Computed values

MoCa3O5 (C2/c)
functional: r²SCAN
mean atomic volume: 13 Å³ per atom

HfP2O6F2 (P-3m1)
functional: HSE06+D3
mean atomic volume: 14 Å³ per atom

AgPtMg2 (P4/mmm)
functional: r²SCAN
mean atomic volume: 17 Å³ per atom

Mg2CdS2Se (R3m), P = 4 GPa
functional: HSE06
mean atomic volume: 23 Å³ per atom